| Crystal | Space group | Functional | Remark | Magnetic moment [μB per formula unit] |
|---|---|---|---|---|
| intermetallic Rh$_{21}$CoPt$_2$ | Immm | DFT (PBEsol) | another spin order may be lower | 2.75 |
| barium tin telluride (BaSn$_4$Te$_5$) | I4/mmm | DFT (r2SCAN) | - | 0.00 |
| barium calcium telluride (BaCa$_4$Te$_5$) | R$\bar{3}$m | r2SCAN+rVV10 | - | 0.00 |
| tin germanide (Sn$_7$Ge$_3$) | Imm2 | DFT (r2SCAN) | - | 0.00 |
| yttrium rhenium boride (YRe$_4$B$_4$) | P4$_2$/n | DFT (PBE) | - | 0.00 |
| MoTl$_3$H$_5$TeO$_9$ | P1 | r2SCAN+rVV10 | - | 0.00 |
| intermetallic Fe$_2$Rh$_2$Pt$_5$ | Fmmm | BEEF-vdW | - | 8.79 |
| lanthanum iron tin hydride (LaFeSnH) | P4/nmm | DFT (r2SCAN) | - | 0.00 |
| calcium nickel oxide (Ca$_2$Ni$_3$O$_8$) | C2/m | r2SCAN+U+rVV10 | - | 0.00 |
| Sc2Co3Ir3B4 | P6/mmm | DFT (PBEsol) | - | 0.00 |
| intermetallic MnAu$_4$ | C2/m | DFT (r2SCAN) | not the ground state | 0.00 |
| vanadium niobium oxide (VNbO$_4$) | P2$_1$/c | DFT (r2SCAN) | other calculations of this phase find no net moment | 2.00 |
| BeGaNS | P3m1 | DFT (r2SCAN) | - | 0.00 |
| In$_4$GeSe$_8$ | R3m | HSEsol | - | 0.00 |
| nickel sulfide (Ni$_3$S$_8$) | R$\bar{3}$ | DFT (r2SCAN) | - | 1.07 |
| VZrS$_2$Se$_2$ | P$\bar{6}$m2 | DFT (PBEsol) | another spin order may be lower | 0.85 |